compound & space group & theory & result \\
\hline
titanium germanide (Ti$_5$Ge$_4$) & No. 62 & r²SCAN & F$_{vib}$ including zero-point energy at 50 K 39 meV atom⁻¹; F$_{vib}$ including zero-point energy at 100 K 37 meV atom⁻¹; F$_{vib}$ including zero-point energy at 200 K 24 meV atom⁻¹; F$_{vib}$ including zero-point energy at 298 K 0.0 meV atom⁻¹; F$_{vib}$ including zero-point energy at 600 K -114 meV atom⁻¹; F$_{vib}$ including zero-point energy at 1000 K -324 meV atom⁻¹ \\
ordered ZrNbAl$_{0.5}$Ga$_{0.5}$ & No. 74 & MACE-MPA-0 (machine-learned potential) & highest Γ-point phonon frequency of the simulation cell 263.8 cm-1; relative energy vs. P4/nmm ordering 0.968 meV atom⁻¹ \\